Formula  Theory  Remark  Electronic contribution to the dielectric constant  Static permittivity εs
amorphous Zn0.44Ge0.3W0.2In0.06O1.73  r2SCAN+rVV10  a learned potential made the glass  3.54  12.2
amorphous Si0.62P0.3Y0.08O2.11  r2SCAN+rVV10  a learned potential made the glass  2.30  4.67